DFT results

Compound; Space group; Method; Result
NbPbAs; P4/nmm, no. 129; vdW-DF3-opt1; cell volume (Z = 2) 126.9 Å³
LiErRh2; Fm-3m, no. 225; r²SCAN; "cell volume 253.0 Å³; number of atoms in the cell 16"
TiNb2Mo3N6; P3m1; r²SCAN; "cell volume 122.7 Å³; number of atoms in the cell 12"
AlInN2; Cm, no. 8; PBE; "cell volume 210.4 Å³; number of formula units Z 4"
CaMg2Bi2; P-3m1; LDA; "cell volume 141.9 Å³; number of atoms in the cell 5"
CdHgZn3Te5; Cc; PBE; "cell volume 1297 Å³; number of formula units Z 4"
Co3PtSi8; Pm-3m, no. 221; PBEsol; cell volume (12 atoms) 159.3 Å³
MnPdGa4; I4/mmm, no. 139; r²SCAN; "cell volume 204.0 Å³; number of formula units Z 2"
Cs2K2ZnP2; R-3m, no. 166; SOGGA; cell volume (hexagonal axes, 21 atoms) 772.3 Å³
La3As2Bi; P-3m1, no. 164; vdW-DF3-opt2; "cell volume 187.4 Å³; number of atoms in the cell 6"
LaCuAs2; P4/nmm, no. 129; LDA; "cell volume 158.8 Å³; number of atoms in the cell 8"
TaMoGe2Si2; Amm2; r²SCAN; "cell volume 177.1 Å³; number of formula units Z 2"